[PBEsol+DMFT] HfNb3Ru2 [P4/mmm]: electronic specific heat coefficient = 17.052 mJ/(mol K²)
[PBEsol+DMFT] WRu5, (10-10) slab, ~8 Å thick ({11-20} of the parent hexagonal lattice), outermost Ru replaced by Cu: electronic specific heat coefficient = 15.630 mJ/(mol K²)
[PBEsol+DMFT] Rh2PtCuAl4 [R-3m, No. 166]: electronic specific heat coefficient = 6.144 mJ/(mol K²)
[PBEsol+DMFT] MgNi5, (010) slab, approximately 11 Å thick, with Au on the outermost Ni sites: electronic specific heat coefficient = 38.760 mJ/(mol K²)
[PBEsol+DMFT] rocksalt titanium nitride (TiN), applied [001]–[110] shear of +3.6%: electronic specific heat coefficient = 2.304 mJ/(mol K²) [measured: unstrained TiN (Fm-3m): Sommerfeld coefficient 2.5 mJ/(mol K²) (low-temperature specific heat)]
[PBEsol+DMFT] Ca2MoO4 [I4/mmm, No. 139]: electronic specific heat coefficient = 10.633 mJ/(mol K²)
[PBEsol+DMFT] Mg2NiGa3 [Pmm2, No. 25]: electronic specific heat coefficient = 5.484 mJ/(mol K²)
[PBEsol+DMFT] CrFeSiGe [P4/nmm, No. 129], 1/1 superlattice: electronic specific heat coefficient = 22.912 mJ/(mol K²)
[PBEsol+DMFT] Fe6GaGe [P-6m2, No. 187]: electronic specific heat coefficient = 220.24 mJ/(mol K²)
[PBEsol+DMFT] Ti2SiN [R-3m, No. 166]: electronic specific heat coefficient = 6.676 mJ/(mol K²)
[PBEsol+DMFT] Fe3As [P63/mmc, No. 194]: electronic specific heat coefficient = 146.20 mJ/(mol K²)
[PBEsol+DMFT] Ni3AuSn2 [P63/mmc, No. 194]: electronic specific heat coefficient = 14.004 mJ/(mol K²)
[PBEsol+DMFT] TiTaMnIr [F-43m]: electronic specific heat coefficient = 19.820 mJ/(mol K²)
[PBEsol+DMFT] LiRhCo2C [P4/mmm, No. 123]: electronic specific heat coefficient = 57.05 mJ/(mol K²)
[PBEsol+DMFT] V2Te3 [R-3, No. 148] (remark: not the ground state): electronic specific heat coefficient = 86.90 mJ/(mol K²)
[PBEsol+DMFT] Ti6O [Cmmm, No. 65]: electronic specific heat coefficient = 17.185 mJ/(mol K²)